B2 AuZn in Pm-3m, #221 by revTPSS => computed band gap 0.00 eV [measured: band gap 0 eV (CsCl type, a metal, no gap)]